DFT results

PBEsol+DMFT predicts that CdNi5 in P-62m, No. 189 has a Sommerfeld coefficient γ of 95.52 mJ/(mol K²).
PBEsol+DMFT predicts that CoIr in R-3m, No. 166 has a Sommerfeld coefficient γ of 18.486 mJ/(mol K²).